PET-OMAD-S (machine-learned potential) predicts that Sn2Ge in Fm-3m has a unit-cell volume of 321.8 Å³ and a number of formula units Z of 4.

r2SCAN-L gives K2Na2GeO4 in C2/m a unit cell volume (Z = 2) of 262.9 Å³ and a volume per atom of 14.61 Å³.